Calculated properties

Within r2SCAN meta-GGA, Sr2CuO2Cl in R-3m (at 300 K) is found to have a frequency at 50% cumulative lattice thermal conductivity of 64 cm^-1 and a frequency at 90% cumulative lattice thermal conductivity of 143 cm^-1.
Ga2GeO4F2 in Pnma (300 K) was studied in r2SCAN meta-GGA, where its frequency at 50% cumulative lattice thermal conductivity equals 63 cm^-1 and its frequency at 90% cumulative lattice thermal conductivity equals 135 cm^-1.
Within r2SCAN+U, CoNiCa2Si4O12 in C2 (300 K) is found to have a frequency at 50% cumulative lattice thermal conductivity of 88 cm^-1 and a frequency at 90% cumulative lattice thermal conductivity of 263 cm^-1.
GaZn2SbO6 in R3 (600 K) was studied in r2SCAN meta-GGA, where its frequency at 50% cumulative lattice thermal conductivity equals 64 cm^-1 and its frequency at 90% cumulative lattice thermal conductivity equals 211 cm^-1.
Ba3GaB3O9 in R-3 (600 K) was studied in r2SCAN meta-GGA, where its frequency at 50% cumulative lattice thermal conductivity equals 51 cm^-1 and its frequency at 90% cumulative lattice thermal conductivity equals 117 cm^-1.
Within r2SCAN meta-GGA, IrBa2O5 in Pnma (300 K) is found to have a frequency at 50% cumulative lattice thermal conductivity of 47 cm^-1 and a frequency at 90% cumulative lattice thermal conductivity of 175 cm^-1.
Within r2SCAN meta-GGA, AgSnTeO6 in C2/c (at 600 K) is found to have a frequency at 50% cumulative lattice thermal conductivity of 58 cm^-1 and a frequency at 90% cumulative lattice thermal conductivity of 167 cm^-1.
Within r2SCAN meta-GGA, CuGd2KS4 in Cmcm (600 K) is found to have a frequency at 50% cumulative lattice thermal conductivity of 44 cm^-1 and a frequency at 90% cumulative lattice thermal conductivity of 90 cm^-1.
Within r2SCAN+rVV10, ordered SrTe0.25S0.75 in R-3m (300 K) is found to have a frequency at 50% cumulative lattice thermal conductivity of 56 cm^-1 and a frequency at 90% cumulative lattice thermal conductivity of 120 cm^-1.
Within r2SCAN+rVV10, Ba4In2Te2Se5 in P4/mbm (at 300 K) is found to have a frequency at 50% cumulative lattice thermal conductivity of 30 cm^-1 and a frequency at 90% cumulative lattice thermal conductivity of 74 cm^-1.
SnCrSe3 in P2_1/m (600 K) was studied in r2SCAN+rVV10, where its frequency at 50% cumulative lattice thermal conductivity equals 35 cm^-1 and its frequency at 90% cumulative lattice thermal conductivity equals 96 cm^-1.
MnLaN2 in Pmmn (300 K) was studied in r2SCAN meta-GGA, where its frequency at 50% cumulative lattice thermal conductivity equals 75 cm^-1 and its frequency at 90% cumulative lattice thermal conductivity equals 289 cm^-1.
ordered Hg0.5Zn0.5Te in Pmn2_1 (300 K) was studied in r2SCAN+rVV10, where its frequency at 50% cumulative lattice thermal conductivity equals 44 cm^-1 and its frequency at 90% cumulative lattice thermal conductivity equals 80 cm^-1.
Within r2SCAN meta-GGA, SrCaMgSi2O7 in P21 (at 300 K) is found to have a frequency at 50% cumulative lattice thermal conductivity of 76 cm^-1 and a frequency at 90% cumulative lattice thermal conductivity of 508 cm^-1.
Within r2SCAN+rVV10, CdMg2Se3 in Cc (300 K) is found to have a frequency at 50% cumulative lattice thermal conductivity of 31 cm^-1 and a frequency at 90% cumulative lattice thermal conductivity of 87 cm^-1.
Cu2ZnGeSe4 in I-4 (at 300 K) was studied in r2SCAN meta-GGA, where its frequency at 50% cumulative lattice thermal conductivity equals 30 cm^-1 and its frequency at 90% cumulative lattice thermal conductivity equals 72 cm^-1.
Within r2SCAN+rVV10, SnMg3Te4 in P2/c (300 K) is found to have a frequency at 50% cumulative lattice thermal conductivity of 33 cm^-1 and a frequency at 90% cumulative lattice thermal conductivity of 70 cm^-1.
YbAl3B4O12 in R32 (300 K) was studied in r2SCAN meta-GGA, where its frequency at 50% cumulative lattice thermal conductivity equals 140 cm^-1 and its frequency at 90% cumulative lattice thermal conductivity equals 333 cm^-1.
SnGa4Sb2Se in I-42m (600 K) was studied in r2SCAN+rVV10, where its frequency at 50% cumulative lattice thermal conductivity equals 35 cm^-1 and its frequency at 90% cumulative lattice thermal conductivity equals 83 cm^-1.
Within r2SCAN+rVV10, Ba2Ag2AsP in P-6m2 (at 300 K) is found to have a frequency at 50% cumulative lattice thermal conductivity of 50 cm^-1 and a frequency at 90% cumulative lattice thermal conductivity of 94 cm^-1.
Within r2SCAN meta-GGA, La3Ga5HfO14 in P321 (at 300 K) is found to have a frequency at 50% cumulative lattice thermal conductivity of 57 cm^-1 and a frequency at 90% cumulative lattice thermal conductivity of 269 cm^-1.
Within r2SCAN meta-GGA, Y3CuSiS7 in P63 (at 600 K) is found to have a frequency at 50% cumulative lattice thermal conductivity of 46 cm^-1 and a frequency at 90% cumulative lattice thermal conductivity of 121 cm^-1.
Within r2SCAN+U, BiNiIrO6 in P42nm (at 300 K) is found to have a frequency at 50% cumulative lattice thermal conductivity of 62 cm^-1 and a frequency at 90% cumulative lattice thermal conductivity of 132 cm^-1.
ScMgYSe4 in Imma (600 K) was studied in r2SCAN+rVV10, where its frequency at 50% cumulative lattice thermal conductivity equals 35 cm^-1 and its frequency at 90% cumulative lattice thermal conductivity equals 99 cm^-1.